First-principles data

Na2Co(AsO4)(CO3) (space group P21/m) by r²SCAN+U => mean atomic volume 12.4 Å^3/atom
F6 Pd1 Si1 (space group R3̄, No. 148) by r2SCAN meta-GGA => effective density of states at the valence band edge at 300 K 1.9e+21 cm⁻³, energy separation to the next valence band of the same spin 0.00 eV, energy spacing ΔE between the α- and β-spin valence-band tops 0.07 eV
F8 Ge3 (space group P2₁/c, No. 14), Hᵢ, in the growth limit that most favours this defect by r²SCAN+rVV10 with HSE06 band edges => E_form (E_F at midgap) 1.39 eV
YMnAlO5 (space group Pbam) by r²SCAN+U and HSE06 => ν of the strongest IR band 510 cm⁻¹, integrated intensity of the strongest infrared absorption band 1459 km/mol, sum of IR intensities 7160 km/mol, maximum polar-mode LO frequency ω_LO 840 cm⁻¹
HfSiO4, Au migration by the interstitial mechanism, zircon-type, charge -1 by HSE06 hybrid DFT (remark: this method missed its lab check) => migration barrier along [0 0 1] 0.54 eV
Al1 Ni2 Ta1 (space group P6₃/mmc, No. 194) by r2SCAN meta-GGA => Ni magnetic moment 0.07 μ_B
Ag1 Bi1 Ca1 (space group P6̄2m, No. 189) by r²SCAN+rVV10 => 450 nm reflectance 51 %, 550 nm reflectance 53 %, 633 nm reflectance 48 %, 650 nm reflectance 47 %
Mg2 Mo1 O7 Se1 (space group P2₁, No. 4), calculated at 300 K by r2SCAN meta-GGA => median MFP of heat-carrying phonons 25 nm, median speed of heat-carrying phonons 2.5 km/s, median phonon lifetime (heat-carrying modes) 7.5 ps
Au2 Cl6 Cs1 Rh1 (space group R3̄, No. 148), under 6 GPa by DFT (PBEsol) => frequency of the lowest Γ-point optical mode (negative values denote imaginary frequencies) 25.59 cm⁻¹
Au2 P7 (space group C2/m, No. 12) by r2SCAN meta-GGA => mean atoms-in-molecules (AIM) basin volume for Au 24.6 Å3, mean atoms-in-molecules (AIM) basin volume for P 18.2 Å3
Ca2 O5 W1 (space group P2₁/c, No. 14), p-type transport by HSE06 + spin-orbit coupling => S at carrier concentration 1e+18 cm⁻³ and T = 900 K 810 μV/K, S at carrier concentration 1e+19 cm⁻³ and T = 900 K 612 μV/K, S at carrier concentration 1e+20 cm⁻³ and T = 900 K 414 μV/K, S at carrier concentration 1e+21 cm⁻³ and T = 900 K 222 μV/K
Au4GeP10 (space group R3m) by r2SCAN meta-GGA => Au 5d orbital occupancy per atom 9.5, band center ε_5d − E_F of occupied Au states -5.03 eV, Ge 4s orbital occupancy per atom 1.6, band center ε_4s − E_F of occupied Ge states -8.75 eV, Ge 4p orbital occupancy per atom 2.5, band center ε_4p − E_F of occupied Ge states -4.35 eV